Calculated properties

PBE+U gives rutile niobium dioxide [P4_2/mnm] a unit cell volume of 73.54 Å³ and a number of atoms in the cell of 6.
PBEsol gives Ta4Os [I4/m] a volume of the unit cell of 167.7 Å³ and a number of formula units Z of 2.
PBE+D3 gives CdCl2-type CdBr2 [R-3m] a unit cell volume (hexagonal axes, Z = 3) of 265.5 Å³.
r2SCAN predicts that RaSiO3 [P-1] has a conventional cell volume (Z = 6) of 518.7 Å³.
r²SCAN+rVV10 gives Fe2O2Br [Immm] a unit-cell volume (Z = 2) of 149.5 Å³.
vdW-DF-C09 gives C6H9GaF3NO [P2_1/c] a volume of the unit cell of 776.8 Å³ and a number of formula units Z of 4.
PET-OMat-S (machine-learned potential) predicts that Sn2GeSi21 [Cm] has a unit cell volume of 1038 Å³ and a number of atoms in the cell of 48.
r²SCAN+rVV10 gives ZrGaS [P4/nmm] a unit cell volume of 106.5 Å³ and a number of atoms in the cell of 6.
PBEsol predicts that HfSi5C3Ge3 [Pm] has a conventional cell volume of 182.1 Å³ and a number of formula units Z of 1.
r2SCAN predicts that SnAlNb6 [Pm-3] has a unit cell volume of 144.0 Å³ and a number of formula units Z of 1.
r2SCAN gives Ni3PdO [Pm-3m] a unit cell volume of 55.40 Å³ and a number of formula units Z of 1.
r2SCAN predicts that PdScAs [P-62m] has a cell volume of 154.3 Å³, a number of formula units Z of 3 and a volume per atom of 17.15 Å³.
SevenNet-l3i5 (machine-learned potential) predicts that AlIn2ScN4 [Cm] has a cell volume of 226.6 Å³ and a number of atoms in the cell of 16.
PBE+D3(BJ) gives antimony telluride [R-3m] a cell volume (hexagonal axes, 15 atoms) of 471.8 Å³.
r2SCAN gives VTi3C2As2 [P3m1] a volume of the conventional unit cell of 102.8 Å³ and a number of atoms in the cell of 8.
LDA gives rubidium [Im-3m] a unit-cell volume of 155.0 Å³ and a number of atoms in the cell of 2.
r2SCAN gives Ti2ScN3 [P-3m1] a unit-cell volume of 60.12 Å³ and a number of atoms in the cell of 6.
r²SCAN+rVV10 predicts that SrGeOSe2 [P2_12_12_1] has a cell volume (20 atoms) of 481.1 Å³.
PBEsol predicts that iridium oxide [P4_2/mnm] has a cell volume (6 atoms) of 63.32 Å³.
r²SCAN+rVV10 predicts that ZrPdF8 [P4/mmm] has a unit cell volume of 127.2 Å³ and a number of atoms in the cell of 10.
r2SCAN gives Ta2V3Ga [Amm2] a volume of the conventional unit cell of 361.4 Å³, a number of atoms in the cell of 24 and a volume per atom of 15.06 Å³.
PET-OMat-S (machine-learned potential) predicts that NaAlAsH [P63mc] has a volume of the unit cell of 153.4 Å³ and a number of formula units Z of 2.
AM05 predicts that NbTaC2 [R-3m] has a cell volume (hexagonal axes, 12 atoms) of 132.2 Å³.
r2SCAN gives Ce2InGe2 [P4/mbm] (remark: doubtful) a cell volume V (10 atoms) of 249.6 Å³.
SevenNet-0+D3(BJ) (machine-learned potential) predicts that In2ZnS2Se2 [Cmm2] has a unit cell volume (Z = 2) of 354.6 Å³.
r2SCAN gives CSi4 [C2/m] a unit cell volume (Z = 4) of 316.8 Å³.
rev-vdW-DF2 predicts that Sc2GeSb2Se7 [P-3m1] has a conventional cell volume (12 atoms) of 303.6 Å³.
r²SCAN+U predicts that Cs3CoO5 [C2/m] has a volume of the conventional unit cell of 897.5 Å³ and a number of atoms in the cell of 36.
r2SCAN gives Sn3CGe2 [P3m1] a volume of the conventional unit cell of 146.3 Å³ and a number of atoms in the cell of 6.
PBEsol gives Ti2Se3 [R-3c] a unit cell volume (hexagonal axes, Z = 6) of 593.1 Å³ and a volume per atom of 19.77 Å³.
r²SCAN+D3(BJ) predicts that AlSe [Fm-3m] has a unit cell volume (8 atoms) of 157.1 Å³.
r2SCAN gives Ta3C2 [P4/mbm] a cell volume V (10 atoms) of 120.3 Å³ and a volume per atom of 12.03 Å³.